{"formula": "BiAlO₃", "sg": "I4/mcm, #140", "xc": "PBE", "unit cell volume [Å³]": 220.3, "number of atoms in the cell": 20}
{"formula": "LaRhNiSnSb", "sg": "P4/nmm, #129", "xc": "SevenNet-l3i5 (machine-learned potential)", "unit cell volume (Z = 2) [Å³]": 210.4}